Simulation summary

With DFT-PBEsol, we obtain for rhombohedral ordered Cd0.8Zn0.2S0.4Te0.6 in #160 a cell volume (hexagonal axes, 30 atoms) of 867.5 Å³.
Calculations on α-lithium metaborate with revTPSS yield a cell volume of 147.7 Å³ and a number of formula units Z of 4.
Calculations on rhombohedral thallium bismuth disulfide (TlBiS2) in #166 with DFT-HSE06 yield a cell volume (hexagonal axes) of 327.5 Å³ and a number of atoms in the cell of 12.
Calculations on CdZnSSe in P3m1 with PET-OMAD-S (machine-learned potential) yield a cell volume of 188.0 Å³ and a number of formula units Z of 2.